Calculated properties

r²SCAN predicts that LaRh₂Ga₃ in Cmcm has a real permittivity ε′ at 633 nm of -4.2 and an Im(ε) at 633 nm of 15.
HSE gives PdPt5Ge3 in Amm2 a ΔH_f of -0.59 eV atom⁻¹.
r²SCAN predicts that CaNi₂Sn in P6₃/mmc has a bare intraband plasma frequency ħω_p of 5.23 eV, a smallest principal Drude plasma energy ħω_p of 2.94 eV, a position of the lowest plasmon resonance of 12.62 eV, a −ε_1/ε_2 at 633 nm of 0.15, a solar energy absorption of an opaque layer of 43 % and a visible light transmittance of a 10 nm film of 38 %.
HISS predicts that the (110) surface of rock-salt SrS in Fm-3m (10.6 Å film) has a computed lowest direct band-gap energy E_dir of 3.243 eV. Experiment gives bulk SrS (NaCl structure, Fm-3m) a smallest direct gap of 4.83 eV (2 K, at X).
HSE predicts that Ca₂NH in P3̄m1 has a frequency of the lowest Γ-point optical mode (negative values denote imaginary frequencies) of 144.3 1/cm.
r²SCAN predicts that Mo₂Co₂IrSi₄ in Cm has a N(E) within ~0.4 eV of E_F of 0.579 states/eV per atom and an energy relative to the composition-weighted average of Mo₂Co₃Si₄ and Mo₂Ir₃Si₄ in their Imm2 forms of 24.14 meV/atom.
r2SCAN with HSE06 band edges gives O vacancy in CaBiO(CO3)F in Pcca (site 4d at 0.25 0 0.0) (remark: further charges may be stable; The perfect crystal gains by a distortion that a defect or a carrier set off in another calculation, so it is probably unstable at 0 K, and these numbers are for the undistorted form) a (2+/0) level relative to the valence band maximum of 2.94 eV and a (2+/0) level's depth below the conduction band minimum of 1.10 eV.
r²SCAN gives CaMg₂As₂ in P3̄m1 a crystallographic density D_x of 3.40 g/cm³, a ΔE vs. competing phases of -107 meV/atom and a cohesion energy of 3.39 eV atom⁻¹. In experiments on it, the density is 3.4 g/cm³ (Al2CaSi2 type, X-ray density).